With HSE06 hybrid DFT, we obtain for HfCr$_2$Sr$_3$O$_9$ (No. 5) a computed least direct gap of 2.43 eV and a computed band gap with spin-orbit coupling of 2.43 eV. With HSE06 hybrid DFT, we obtain for HoLa$_2$K$_3$Te$_6$ (No. 12) (remark: 4f levels left out) a computed least direct gap of 2.58 eV, a computed band gap with spin-orbit coupling of 1.88 eV and a computed least direct gap with spin-orbit coupling of 2.45 eV. With HSE06 hybrid DFT, we obtain for RbCsP$_3$ (No. 69) a computed least direct gap of 1.39 eV and a computed band gap with spin-orbit coupling of 1.34 eV. With HSE06 hybrid DFT, we obtain for WLi$_5$Br$_8$ (No. 65) a computed least direct gap of 3.35 eV. With HSE06 hybrid DFT, we obtain for BaO (P63/mmc) a computed least direct gap of 3.51 eV, a density of 5.16 g/cm³ and an energy above competing phases of 14 meV/atom. Experimentally, BaO (NaCl type, Fm-3m) has a smallest direct gap of 3.98 eV (single crystal, 2 K, direct gap at X point). Experimentally, BaO (cubic, Fm-3m) has a density of 5.992 g/cm³ (single crystal, 298 K). With HSE06 hybrid DFT, we obtain for Ru$_2$Sb$_3$As (No. 6) a computed least direct gap of 0.95 eV, a computed band gap with spin-orbit coupling of 0.43 eV and a computed least direct gap with spin-orbit coupling of 0.90 eV. With GW (G0W0@r2SCAN), we obtain for MgKP (No. 129) a computed least direct gap of 2.97 eV, a quasiparticle weight at valence top of 0.76 and a quasiparticle weight at conduction bottom of 0.80. Calculations on Rb2TeI6 (Fm-3m) with vdW-DF3-opt2 yield a computed least direct gap of 1.41 eV. Calculations on Ti$_3$La$_2$Li$_2$O$_{10}$ (No. 139) with r2SCAN meta-GGA yield a computed least direct gap of 2.70 eV. In experiments on it, the band gap is 3.64 eV (powder). With HSE06 hybrid DFT, we obtain for CaB2C2 (I4/mcm) a computed least direct gap of 1.68 eV. Calculations on RbNaO$_4$ (No. 2) with HSE06 hybrid DFT yield a computed least direct gap of 2.19 eV. With HSE06 hybrid DFT, we obtain for CuLaBaTe$_3$ (No. 63) a computed least direct gap of 1.65 eV. Calculations on GaZnAgS$_3$ (No. 20) with HSE06 hybrid DFT yield a computed least direct gap of 2.40 eV, a computed band gap with spin-orbit coupling of 2.39 eV, a density of 4.45 g/cm³ and an energy above competing phases of 13 meV/atom. Calculations on La$_2$CaGeO$_6$ (No. 148) with r2SCAN meta-GGA yield a computed least direct gap of 4.93 eV. Calculations on ScLaNaSbO$_6$ (No. 7) with HSE06 hybrid DFT yield a computed least direct gap of 5.72 eV. Calculations on RbPoS$_3$ (No. 2) with r2SCAN+rVV10 yield a computed least direct gap of 1.03 eV and a computed band gap with spin-orbit coupling of 0.81 eV. With r2SCAN+U, we obtain for Ti$_2$MnNiLi$_2$O$_8$ (No. 12) a computed least direct gap of 1.75 eV. Calculations on Nb$_4$CaLi$_2$O$_8$ (No. 189) with HSE06 hybrid DFT yield a computed least direct gap of 2.41 eV, a density of 5.55 g/cm³ and an energy above competing phases of 69 meV/atom. With HSE06 hybrid DFT, we obtain for Cr$_2$Mg$_6$S$_9$ (No. 162) a computed least direct gap of 2.63 eV. With HSE06 hybrid DFT, we obtain for C$_7$H$_6$BrN$_3$O (No. 2) a computed least direct gap of 3.91 eV and a computed band gap with spin-orbit coupling of 3.85 eV. With GW (G0W0@r2SCAN), we obtain for Ga$_2$BaAs$_2$O$_7$ (No. 155) a computed least direct gap of 6.83 eV, a quasiparticle weight at valence top of 0.79, a quasiparticle weight at conduction bottom of 0.83, a computed band gap with spin-orbit coupling of 6.73 eV and a computed least direct gap with spin-orbit coupling of 6.83 eV. With HSE06 hybrid DFT, we obtain for Rb2NaAmI6 (R-3m) a computed least direct gap of 1.81 eV. With HSE06 hybrid DFT, we obtain for TlLiSe$_2$ (No. 122) a computed least direct gap of 1.67 eV, a computed band gap with spin-orbit coupling of 1.54 eV and a computed least direct gap with spin-orbit coupling of 1.54 eV. Calculations on C$_4$H$_5$N$_3$S (No. 2) with HSE06 hybrid DFT yield a computed least direct gap of 4.93 eV and a computed band gap with spin-orbit coupling of 4.89 eV. Calculations on HfInAgTe$_3$ (No. 11) with r2SCAN+rVV10 yield a computed least direct gap of 0.39 eV and a computed band gap with spin-orbit coupling of 0.19 eV. With HSE06 hybrid DFT, we obtain for Sr$_4$BaO$_5$ (No. 12) a computed least direct gap of 4.45 eV and a computed band gap with spin-orbit coupling of 4.36 eV. With r2SCAN+rVV10, we obtain for AsO$_2$ (No. 62) a computed least direct gap of 4.00 eV. With HSE06 hybrid DFT, we obtain for Ca3SiO5 (Cm) a computed least direct gap of 5.47 eV and a computed band gap with spin-orbit coupling of 5.47 eV. Calculations on rock-salt MgS (Fm-3m) with HSE06 hybrid DFT yield a computed least direct gap of 4.89 eV. Calculations on ZnYNaSe$_3$ (No. 11) with HSE06 hybrid DFT yield a computed least direct gap of 2.82 eV, a computed band gap with spin-orbit coupling of 2.71 eV and a computed least direct gap with spin-orbit coupling of 2.71 eV. Calculations on K2TcCl6 (Fm-3m) with HSE06 hybrid DFT yield a computed least direct gap of 3.25 eV. With HSE06 hybrid DFT, we obtain for Fe$_4$ZnMgO$_8$ (No. 160) a computed least direct gap of 3.22 eV.